Computed values

Within r2SCAN, Ba3Ca2Au4Zn2 intermetallic [#164] is found to have an E above hull of 61 meV per atom, an energy of cohesion of 3.06 eV/atom, a DOS at the Fermi level of 0.54 per eV per atom, a bare Sommerfeld coefficient of 13.9 mJ/(mol K²), a D_calc of 7.02 g/cm^3 and a DFT+SOC formation energy of -0.619 eV/atom.

Within r2SCAN+rVV10, C2H8Cl2MnN4O2 [#45] is found to have a vibrational entropy S_vib at T = 50 K of 30 J/(mol K), a vibrational entropy S_vib at T = 100 K of 95 J/(mol K), a vibrational entropy S_vib at T = 200 K of 203 J/(mol K), a vibrational entropy S_vib at T = 298 K of 289 J/(mol K), a vibrational entropy S_vib at T = 600 K of 484 J/(mol K) and a vibrational entropy S_vib at T = 1000 K of 663 J/(mol K).

CoAl6Ge2 [P-6] (-4.5% uniaxial strain along [11-20], other dimensions held) was studied in PBEsol+DMFT, where its Sommerfeld constant equals 7.011 mJ/(mol K²).

Within PBEsol+DMFT at 600 K with a fixed double counting, Nb2V4InSn intermetallic [#38] is found to have a magnetic-ion share of the DMFT DOS at the gap edge where that share is smaller (0 if gapless or if a wide band sets the gap) of 0.00 % and an electronic heat capacity coefficient by DMFT of 36.0 mJ/(mol K²).

Mo4Cr3WMn4Si4 [#215] was studied in PBEsol+DMFT, where its Sommerfeld constant equals 58.64 mJ/(mol K²).

TiPtAuZn [F-43m] was studied in r2SCAN, where its E above hull equals 78 meV per atom, its energy of cohesion equals 4.40 eV/atom, its DOS at the Fermi level equals 0.66 per eV per atom, its bare Sommerfeld coefficient equals 6.20 mJ/(mol K²), its D_calc equals 13.47 g/cm^3 and its DFT+SOC formation energy equals -0.584 eV/atom.

Within r2SCAN, Ta8Nb21 [I4/m] is found to have an E above hull of 2 meV per atom, an energy of cohesion of 6.85 eV/atom, a DOS at the Fermi level of 1.35 per eV per atom, a bare Sommerfeld coefficient of 92.2 mJ/(mol K²), a D_calc of 10.8 g/cm^3 and a DFT+SOC formation energy of -0.004 eV/atom.

Within r2SCAN, Sr2AuZn4Al3 intermetallic [#115] is found to have an E above hull of 83 meV per atom, an energy of cohesion of 2.69 eV/atom, a DOS at the Fermi level of 0.51 per eV per atom, a bare Sommerfeld coefficient of 11.9 mJ/(mol K²), a D_calc of 5.70 g/cm^3 and a DFT+SOC formation energy of -0.330 eV/atom.